DFT results

When monoclinic Ce$_3$Am$_2$O$_{10}$ in C2/m, #12 is calculated with r2SCAN, the ΔE$_{hull}$ is 13 meV atom⁻¹, the cohesive energy E$_c$ is 6.45 eV/atom, the density ρ is 8.90 g/cm^3 and the heat of formation with spin-orbit effects included is -3.511 eV/atom.
When orthorhombic YbAg$_3$Al$_2$ in Cmmm, #65 is calculated with r2SCAN, the real dielectric function ε$_1$(633 nm) is -5.0 and the imaginary relative permittivity (2nk) at 633 nm is 11.
When tetragonal TaMnRh$_2$ in P4/mmm, #123 is calculated with MACE-MPA-0 (machine-learned potential), the atomic volume is 15 Å³/atom.
When orthorhombic V$_2$FeSi in Ama2, #40 is calculated with r2SCAN, the total magnetic moment per atom is 0.0 μ_B/atom.